Calculated properties

- melt-quenched amorphous Al$_{2}$O$_{3}$/MgO-doped SiO$_{2}$ (18.3 mol% Al$_{2}$O$_{3}$ and 5.9 mol% MgO): r2SCAN+rVV10 (remark: a learned potential made the glass) mass density 2.470 g/cm3, Young modulus 80.656 GPa, average cation coordination number 4.112, bond length (mean) 1.698 Å, per-atom formation energy -2.993 eV per atom
- Au2CuGe in P4/mmm: r2SCAN meta-GGA occupation n_5d per Au atom 9.7, mean energy of the filled gold 5d states measured from the Fermi level -4.86 eV, occupation n_3d per Cu atom 9.8, mean energy of the filled copper 3d states measured from the Fermi level -2.54 eV, occupation n_4s per Ge atom 1.8, mean energy of the filled germanium 4s states measured from the Fermi level -7.98 eV
- scheelite-type CaZnF$_{4}$ (001) covered by cubic SrO (100): r2SCAN+rVV10 W$_{sep}$ 1.08 J m⁻², minimum interfacial distance 2.05 Å, dipole-induced potential shift at the interface -2.44 eV
- rhombohedral Y$_{8}$CSe$_{3}$S$_{4}$ in R$\bar{3}$m: r2SCAN meta-GGA shear modulus μ 56.9 GPa, Young modulus 141 GPa, Poisson ratio 0.24, ρ 5.19 g/cm3, bulk modulus 91.3 GPa, elastic anisotropy index Aᵁ 0.72
- trigonal MoNpTlO$_{6}$ in P$\bar{3}$1c: r2SCAN meta-GGA distance to the convex hull 129 meV atom⁻¹, cohesive energy E$_{c}$ 5.52 eV per atom, ρ 6.68 g/cm3, formation enthalpy with spin-orbit coupling -2.283 eV per atom
- orthorhombic SiTe in Cmc2$_{1}$: r2SCAN+rVV10 and r2SCAN (remark: signs depend on the cell's orientation) piezoelectric strain tensor component d$_{15}$ -21.8 pC/N, piezoelectric strain tensor component d$_{24}$ 13.2 pC/N, piezoelectric strain tensor component d$_{31}$ 2.0 pC/N, piezoelectric strain tensor component d$_{32}$ -7.6 pC/N, piezoelectric strain tensor component d$_{33}$ -3.5 pC/N
- trigonal Ge2SSeTe2 in P3m1, fixed Sn2SSeTe2 cell: DFT-LDA mean density of states in a window of roughly ±0.2 eV centred on E$_{F}$ 0.841 states/eV per atom
- cubic CdO2 in Pa-3: r2SCAN meta-GGA mean on-site interatomic force constant (IFC) for Cd 139 N/m, mean on-site interatomic force constant (IFC) for O 201 N/m
- (10$\bar{1}$4)-oriented rhombohedral PaCeC$_{2}$ surface in R$\bar{3}$m: r2SCAN meta-GGA vacuum work function 2.28 eV
- orthorhombic Pd$_{2}$Y$_{3}$La in Pmc2$_{1}$: r2SCAN meta-GGA partial DOS of La 5d states at E$_{F}$ per eV and La atom 1.19, partial DOS of La 4f states at E$_{F}$ per eV and La atom 0.096, partial DOS of Y 4d states at E$_{F}$ per eV and Y atom 1.01, partial DOS of Pd 4d states at E$_{F}$ per eV and Pd atom 0.15
- triclinic Al$_{2}$CuSi$_{4}$O$_{12}$ in P$\bar{1}$: r2SCAN+U+rVV10 calculated minimum direct energy gap 2.20 eV
- LiPuAs2 in P21/m: r2SCAN meta-GGA cell volume per atom 20.4 Å³/atom